DFT results

Compound	Symmetry	Theory	Elastic tensor component C11 [GPa]	Elastic tensor component C12 [GPa]	Elastic tensor component C13 [GPa]	Elastic tensor component C33 [GPa]	Elastic tensor component C44 [GPa]	Elastic tensor component C66 [GPa]
Ba2HfVO6	I4/mmm	r2SCAN+U	303	82.9	103	356	102	108